Simulation summary

- SbBN2 [P-6m2]: rVV10 volume of the conventional unit cell 50.33 Å³, number of formula units Z 1
- CdBeSSe [R3m]: PBEsol volume of the conventional unit cell (hexagonal axes) 248.1 Å³, number of formula units Z 3, volume per atom 20.68 Å³
- Cs2PbGe2Te4 [C2/m]: SevenNet-0 (machine-learned potential) (remark: doubtful: it relaxed to a cell whose proportions differ from the given one's by over 8%) volume of the conventional unit cell (Z = 2) 707.3 Å³, volume per atom 39.29 Å³
- Ti2RuO6 [Cmmm]: r2SCAN volume of the conventional unit cell 377.6 Å³, number of formula units Z 4
- AuSbTe [Pc]: r2SCAN+D4 volume of the conventional unit cell (6 atoms) 175.7 Å³
- Zr3Pd2CuZn3 [P-62m]: r2SCAN volume of the conventional unit cell 151.8 Å³, number of formula units Z 1
- LaScTa2O8 [Cm]: SevenNet-l3i5 (machine-learned potential) volume of the conventional unit cell (Z = 2) 333.9 Å³, volume per atom 13.91 Å³
- Fe3Bi4O6F6 [I-43m]: PBE+U volume of the conventional unit cell (38 atoms) 614.1 Å³, volume per atom 16.16 Å³
- hexagonal CdSe: r2SCAN volume of the conventional unit cell 115.9 Å³, number of formula units Z 2, volume per atom 28.98 Å³
- ZnGa2TeSe3 [P1]: r2SCAN+rVV10 volume of the conventional unit cell (Z = 1) 177.4 Å³, volume per atom 25.34 Å³
- Ba2Bi2O5 [P2_1/c]: PBEsol volume of the conventional unit cell 330.6 Å³, number of atoms in the cell 18
- rock-salt VN [Fm-3m]: PET-OMat-S (machine-learned potential) volume of the conventional unit cell 70.24 Å³, number of formula units Z 4, volume per atom 8.780 Å³